compound  space group  case  method  remark  result
α-Al₂O₃  -  pair made of O-site C and Al-site Si  HSE06  the host may rearrange around C_O–Si_Al(+7); C_O–Si_Al(+7) may not be converged; C_O(+6) may not be converged  binding energy (positive if they attract) (C_O(+6) + Si_Al(+1) → C_O–Si_Al(+7)) -2.02 eV
InGaZnO4  P2/m  Mg on Zn's site next to a vacancy of Ga, an ordered alloy  PBE0  v_Ga can rearrange into a lower defect  binding energy (positive if they attract) (Mg_Zn(0) + v_Ga(-3) → Mg_Zn–v_Ga(-3)) 0.02 eV